Calculated properties

## monoclinic ZrTiS4Br4 (C2, no. 5)
rVV10 results
unit cell volume: 511.7 Å³
number of formula units Z: 2

## hexagonal intermetallic NiCu2Sn2 (P-6m2, no. 187)
AM05 results
unit cell volume (5 atoms): 79.65 Å³
volume per atom: 15.93 Å³

## tetragonal intermetallic Pd2AgAl (P4/mmm, no. 123)
r²SCAN results
unit cell volume: 60.22 Å³
number of atoms in the cell: 4

## orthorhombic MgZn2O3 (magnesium zinc oxide) (Cmc2_1, no. 36)
r²SCAN results
unit cell volume: 283.7 Å³
number of atoms in the cell: 24

## monoclinic Cu2Th3S7 (copper thorium sulfide) (P2_1/c, no. 14)
r²SCAN results
unit cell volume (48 atoms): 1156 Å³

## rhombohedral intermetallic TaNb6Co6 (R-3m, no. 166)
PET-OMat-S (machine-learned potential) results
unit cell volume (hexagonal axes): 563.2 Å³
number of formula units Z: 3

## tetragonal ThNBr (thorium nitride bromide) (P4/nmm, no. 129)
r²SCAN results
unit cell volume: 135.0 Å³
number of formula units Z: 2
volume per atom: 22.50 Å³

## monoclinic LiCr5Si8O24 (C2, no. 5)
r2SCAN+U+rVV10 results
unit cell volume: 808.6 Å³
number of atoms in the cell: 76

## Cs2CdSeS (Ima2)
LC-ωPBE+SOC results
unit cell volume (20 atoms): 725.7 Å³

## tetragonal intermetallic SrCa2LaIr (P4/mmm, no. 123)
r²SCAN results
unit cell volume: 184.9 Å³
number of formula units Z: 1

## tetragonal intermetallic Nb2Ni (I4/mcm, no. 140)
HSE12 results
unit cell volume (12 atoms): 184.5 Å³

## vacancy-ordered double perovskite caesium hexachloroplatinate
PET-OMat-S (machine-learned potential) results
unit cell volume (Z = 4): 1185 Å³